Computed values

HSE06 + SOC predicts that conduction-band electrons in stibioclaudetite (SbAsO3) [P21/c] has a Seebeck coefficient at 600 K (doping 1e+18 per cm³) of -654 μV/K, a Seebeck coefficient at 600 K (doping 1e+19 per cm³) of -457 μV/K, a Seebeck coefficient at 600 K (doping 1e+20 per cm³) of -264 μV/K and a Seebeck coefficient at 600 K (doping 1e+21 per cm³) of -102 μV/K.
r2SCAN + SOC predicts that hole transport in clinoenstatite (magnesium metasilicate) [P21/c] (remark: The holes are so heavy that they may hop rather than move in bands, which the calculation assumes) has a Seebeck coefficient at 600 K (doping 1e+18 per cm³) of 773 μV/K, a Seebeck coefficient at 600 K (doping 1e+19 per cm³) of 575 μV/K, a Seebeck coefficient at 600 K (doping 1e+20 per cm³) of 376 μV/K and a Seebeck coefficient at 600 K (doping 1e+21 per cm³) of 181 μV/K.